| Crystal | Symmetry | Functional | Remark | Formation energy [eV per atom] | experimental value |
|---|---|---|---|---|---|
| LaZn2GaAl | No. 44 | PET-OMat-S (machine-learned potential) | - | -0.49 | - |
| Ti4Ta2C5 | No. 12 | r²SCAN | - | -0.96 | - |
| C21H14INO2S | No. 2 | r²SCAN+rVV10 | - | 0.00 | - |
| Hf4CoGa | No. 124 | r²SCAN | - | -0.32 | - |
| Mg4IrPtAl2 | No. 187 | SG4 | doubtful: it includes the strain energy of another functional's geometry | -0.56 | - |
| Pt2PdGe | No. 69 | PET-OMat-S (machine-learned potential) | - | -0.37 | - |
| C8H11N7O5 | No. 2 | r²SCAN+rVV10 | - | -0.14 | - |
| TiMo3 | Fm-3m | r²SCAN | - | -0.10 | - |
| CaTe2F10 | No. 15 | r²SCAN+rVV10 | - | -2.73 | - |
| C5HN9O4 | P21/c | r²SCAN+rVV10 | - | 0.19 | - |
| Sr2As2O2Se3 | No. 12 | r²SCAN | - | -1.59 | - |
| ordered Mo0.5W0.5Ge2 | No. 22 | LDA | doubtful: it includes the strain energy of another functional's geometry | -0.02 | - |
| Sr(NO3)2 | Pa-3 | PBE0 | - | -1.09 | formation enthalpy -978.2 kJ/mol (298 K) |
| SrMg3Ga2 | No. 71 | r²SCAN | - | -0.26 | - |
| Ba2AuAs | No. 160 | MS2 | doubtful: it includes the strain energy of another functional's geometry | -0.85 | - |
| TiSTe | No. 187 | HSE06+D3(BJ) | - | -1.01 | - |
| Sr2HoOsO6 | No. 12 | r²SCAN | - | -2.77 | - |
| Co3Ni2Pt | No. 5 | r²SCAN | - | -0.05 | - |
| CH3BCl5NSi | P21/m | LDA | - | -0.98 | - |
| TlCaAcCl6 | P-31c | r²SCAN+rVV10 | - | -2.42 | - |
| Sr9In4 | I4/m | r²SCAN | - | -0.39 | - |
| spinel magnesium thioaluminate | - | r²SCAN | - | -1.38 | - |
| ordered PbGe3.5Si1.5 | No. 156 | PBEsol | - | 0.19 | - |
| InGaSbAs | Cc | HSE06 | - | -0.31 | - |